{"formula": "Cl7RhSe2", "sg": "P2_1/c", "case": "(011) surface", "xc": "r2SCAN+rVV10", "surface IP [eV]": 6.82}
{"formula": "Sr2Ca2SbAsO", "sg": "I4mm", "case": "(210) surface, ending in Sr2Ca2SbAsO over Sr2Ca2SbAsO, from the bulk band edges", "xc": "hybrid DFT (HSE06)", "surface IP [eV]": 3.60}